First-principles data

1. 4H-silicon carbide, Ge-O pair (Ge_Si–O_i): HSE (remark: shallow levels aren't counted) highest stable charge 1 e, lowest stable charge -2 e
2. wurtzite GaN (P63mc), Mn on Ga's site next to interstitial F: HSE (remark: Mn_Ga–F_i can rearrange into a lower defect; shallow levels aren't counted) highest stable charge 2 e, lowest stable charge -2 e
3. β-Si3N4 (P63/m), Al on Si's site next to interstitial O: HSE (remark: shallow levels aren't counted) highest stable charge 1 e
4. alpha-quartz silica, As-H pair (As_Si–H_i): HSE (remark: As_Si–H_i(+2) is lower with its parts further apart; shallow levels aren't counted) highest stable charge 2 e
5. w-aluminum nitride, S-N pair (S_N–N_i): HSE (remark: S_N–N_i(+4) has rearranged away from the named sites; S_N–N_i(+4) may not be converged; shallow levels aren't counted) highest stable charge 4 e
6. zinc-blende cadmium telluride (F-43m), Cl-P pair (Cl_Te–P_Te): HSE (remark: the host may rearrange around Cl_Te–P_Te(+2); shallow levels aren't counted) highest stable charge 2 e
7. hafnon (hafnium silicate), O monovacancy (V_O): HSE (remark: shallow levels aren't counted) highest stable charge 2 e
8. diamond-cubic Ge (Fd-3m), S on Ge's site next to interstitial O: HSE (remark: shallow levels aren't counted) highest stable charge 2 e, lowest stable charge 0 e
9. alpha-aluminum oxide (R-3c), La-Si pair (La_Al–Si_Al): HSE (remark: shallow levels aren't counted) highest stable charge 3 e
10. anatase (titanium dioxide), Al-vacancy pair (Al_Ti–V_O): HSE (remark: shallow levels aren't counted) highest stable charge 2 e, lowest stable charge 1 e
11. c-silicon, Sn-C pair (Sn_Si–C_i): HSE (remark: shallow levels aren't counted) highest stable charge 1 e, lowest stable charge -1 e
12. zinc-blende ZnS (F-43m), interstitial H next to interstitial H: HSE (remark: shallow levels aren't counted) highest stable charge 2 e, lowest stable charge 0 e